r2SCAN+rVV10 run on WNCl3 (P-1) finished: energy cost of exfoliation per unit area (ΔE_exf) = 10.1 meV/Å^2, E_exfol/atom = 37 meV/atom, monolayer ionization potential = 7.74 eV
optB86b-vdW run on PbBi2O4 (#3) finished: energy cost of exfoliation per unit area (ΔE_exf) = 21.2 meV/Å^2
r2SCAN+rVV10 run on InSiSe3 (#162) finished: energy cost of exfoliation per unit area (ΔE_exf) = 16.7 meV/Å^2
r2SCAN+rVV10 run on Ba3Hf2S7 (#65) finished: energy cost of exfoliation per unit area (ΔE_exf) = 23.6 meV/Å^2, E_exfol/atom = 48 meV/atom, exfoliation energy from a more stable stacking = 55.4 meV/Å^2